Simulation summary

[SevenNet-l3i5 (machine-learned potential)] tetragonal MgAg2Sn in P4/mmm: frequency of the lowest Γ-point optical mode (negative values denote imaginary frequencies) = 36.57 1/cm